First-principles data

We ran r²SCAN+rVV10 on Rb2KNaBr4 (#10) and found that its hole effective mass m_h* at 7° to the [101] axis is 3.2 mₑ, its hole effective mass m_h* at 6° to the [10−1] axis is 3.2 mₑ and its m*_h,b is 3.2 mₑ.

When VFe6Si (#123) is calculated with r2SCAN, the ħω_p (intraband, unscreened) is 4.05 eV, the minimum unscreened plasma energy over polarizations is 3.53 eV, the energy of the lowest-lying plasmon is 17.86 eV, the total solar absorptance of an opaque surface is 39 %, the daylight transmittance of a 10 nm film is 16 % and the energy width ΔE of the hyperbolic window is 0.00 eV.

We ran r²SCAN+rVV10 on Pm-3m BaZrO3(100) on I-42d CdSnAs2(100), fit 2 and found that its ideal work of separation (W_sep) is 0.452 J/m2, its d_min (film–substrate) is 1.84 Å and its interface dipole potential is -0.900 eV.

When Mg2PtAu4 (#139) is calculated with r2SCAN, the main component V_zz of the EFG tensor at Mg is 1.97 ×10²¹ V/m², the EFG asymmetry parameter η at the Mg site is 0.84, the modulus of the magnesium nuclear quadrupole coupling e²Qq/h is 9.50 MHz and the maximum magnesium nuclear quadrupole resonance (NQR) frequency is 2.58 MHz.